Calculated properties

crystal, symmetry, system, method, surface ionisation energy [eV]
pseudocubic Si3P4, P-43m, (100) surface, r2SCAN, 5.34
MgSn2F6, P21/c, "(001) surface, ending in Sn over F, from the bulk band edges", r2SCAN, 6.80